formula  symmetry  system  functional  remark  result
IrRhLa₂As₂O₂  P-4m2, no. 115  -  r2SCAN meta-GGA  -  La–O nearest-neighbor distance 2.38 Å; Ir–As nearest-neighbor distance 2.46 Å; Rh–As nearest-neighbor distance 2.46 Å
Ti (10-10) (P6₃/mmc)/Te (10-10) (P3₁21) stack  -  -  r²SCAN+rVV10  -  minimum distance across the interface d_min 2.65 Å; interface dipole potential step ΔV -0.67 eV
(110) CdAg₂SiTeS₃ surface  Cm, no. 8  a half layer of Cd termination above S, from the bulk band edges  r2SCAN meta-GGA  -  surface EA 4.52 eV
CuLaP₂  I-4m2, no. 119  in the YCuP₂ lattice  HSE06 hybrid DFT  -  theoretical bandgap energy 0.00 eV
MnHf₂  I4/mmm, no. 139  in the Ta₂Mn lattice  r2SCAN meta-GGA  -  frequency of the lowest Γ-point optical mode (negative values denote imaginary frequencies) 107.1 cm-1
YBS₃O₁₂  C2/c, no. 15  Oᵢ, in the growth regime where the defect forms most readily  r²SCAN with HSE06 band edges  -  formation energy with the Fermi level at midgap 3.59 eV
ScAsS₃  Pnma, no. 62  Nd_Sc, in the growth regime where the defect forms most readily  r²SCAN+rVV10 with HSE06 band edges  -  defect formation energy at the valence band maximum (q = +2) 1.85 eV; defect formation energy at the valence band maximum (q = 0) 1.10 eV
Sn₂MnI₆  P-31m, no. 162  -  r²SCAN+U+rVV10  -  enthalpy of formation -0.62 eV/atom
(100) Sr₂PtO₈H₈ surface  P2₁/c, no. 14  H termination above O, H and O  r2SCAN meta-GGA  -  γ_surf 0.35 J/m2
Pt₂CsB₂  C2/m, no. 12  -  r2SCAN meta-GGA  -  Pt-5d N(E_F) per eV per Pt atom 0.18; B-2p N(E_F) per eV per B atom 0.21
Ag₂RuLa₆  P2₁/c, no. 14  -  r2SCAN meta-GGA  -  magnetization M 0.08 μB/atom
NpSm₃K₃S₈  R-3m, no. 166  -  r²SCAN+rVV10  4f levels left out  E_hull 15 meV/atom; ρ 4.16 g/cm3; total magnetic moment μ_tot excluding 4f electrons 0.00 μB per formula unit
BiGaNa  C2/m, no. 12  -  DFT (PBEsol)  -  Debye temperature Θ_D from the average sound velocity 99.11 K
Mn₂CaAs₂  I4/mmm, no. 139  -  r2SCAN meta-GGA  elastically unstable  ρ 4.87 g/cm3
RuYO₄  P2₁/c, no. 14  -  r2SCAN meta-GGA  -  Néel temperature T_N 228 K; mean-field ordering temperature 474 K; paramagnetic Curie temperature θ_p -566 K; spin-wave bandwidth 99 meV; fastest spin-wave speed 39 km/s
C₆H₉ClN₂  P-1, no. 2  -  r²SCAN+rVV10  -  E_hull 248 meV/atom; cohesion energy 4.45 eV/atom; ρ 1.43 g/cm3
Pt₂IrCr  P4/mmm, no. 123  -  r2SCAN meta-GGA  -  imaginary dielectric function ε_2 (interband only) at 3 eV 24; imaginary dielectric function ε_2 (interband only) at 5 eV 6.4
SnCdCu₂Se₂S₂  Fmm2, no. 42  Li_Cd  HSE06 hybrid DFT  -  (0/-1) level relative to the valence band maximum 0.05 eV; (0/-1) level's depth below the conduction band minimum 0.81 eV
Al4N3P  P-43m  -  PET-OMat-S (machine-learned potential)  -  frequency of the lowest Γ-point optical mode (negative values denote imaginary frequencies) 231.5 cm-1; lattice thermal conductivity (κ_xx + κ_yy + κ_zz)/3 at 300 K 53.75 W m-1 K-1; lattice thermal conductivity (κ_xx + κ_yy + κ_zz)/3 at 300 K with one isotope per element 53.76 W m-1 K-1
YCaSeS  P4mm, no. 99  -  DFT-LDA  doubtful: it includes the strain energy of another functional's geometry  enthalpy of formation -2.15 eV/atom
Pd₃NaGe₂  Imma, no. 74  -  r2SCAN meta-GGA  -  Pd–Ge nearest-neighbor distance 2.47 Å; Na–Pd nearest-neighbor distance 3.15 Å
Mg2CdZnS4  Pmn21  -  DD-r²SCANH with spin-orbit coupling  -  theoretical bandgap energy 4.34 eV
CaSeO₃  P2₁/c, no. 14  -  r²SCAN+rVV10  -  E_hull 57 meV/atom; cohesion energy 4.73 eV/atom; ρ 3.42 g/cm3
BaSrBi4  Pm  -  r²SCAN+rVV10  -  C46 1.5 GPa
ZnMgPb₂Se₄  Pmmm, no. 47  -  r2SCAN meta-GGA  -  volume per atom 25.1 Å³/atom
Ge₂SiSe₄  P2₁/c, no. 14  -  r²SCAN+rVV10  -  hole band mass in a direction inclined at 5° to [001] 0.62 m0; m* of holes at 5° from the normal to (100) 0.73 m0; b-axis hole effective mass 1.0 m0
Zr₂YN₃  P-3m1, no. 164  temperature: 300  self-consistent phonons (a learned potential corrected by r²SCAN, on DFT's structure as the potential relaxed it when warm)  -  minimum static SCPH frequency in the supercell at 300 K with a machine-learned potential corrected to r2SCAN 89 cm-1; SCPH static frequency of the lowest cell-doubling phonon at 300 K with an r2SCAN-corrected MLIP 89 cm-1; static frequency of the lowest Γ-point optical phonon at 300 K from SCPH with an r2SCAN-corrected potential 138 cm-1; anharmonicity measure σ including zero-point motion at 300 K from SCPH with an r2SCAN-corrected potential 0.16; volume at 300 K from SCPH with an r2SCAN-corrected machine-learned potential 12.89 Å³/atom; F_vib(300 K, SCPH, r2SCAN-corrected MLIP) 34.7 meV/atom
Al₂Sr₂Si  C2/m, no. 12  -  r2SCAN meta-GGA  -  bulk modulus B_0 44 GPa
Cu₂SrSe₂  P-3m1, no. 164  -  r2SCAN meta-GGA  -  principal EFG component V_zz at the Sr site -1.50 ×10²¹ V/m²; EFG asymmetry parameter η at the Sr site 0.00; magnitude of C_Q(Sr) 11.1 MHz; position of the highest-frequency peak in the strontium NQR spectrum 1.85 MHz; principal EFG component V_zz at the Cu site 1.06 ×10²¹ V/m²; EFG asymmetry parameter η at the Cu site 0.00
full-Heusler AlAu₂Sc  -  -  r2SCAN meta-GGA  -  absorption cross section per particle volume (C_abs/V) for a small sphere immersed in water, 400 to 700 nm 23 μm²/μm³; absorption cross section per particle volume (C_abs/V) for a small sphere immersed in water, 700 to 1350 nm 4.5 μm²/μm³
Co₂MnSn (111) (Fm-3m)/GaSe (0001) (P6₃/mmc) stack  -  -  r²SCAN+rVV10  this method failed a lab check: work of separation  interfacial work of separation 0.905 J/m2
Hf4AlC2  Cmcm  -  r2SCAN meta-GGA  -  volume per atom 15.9 Å³/atom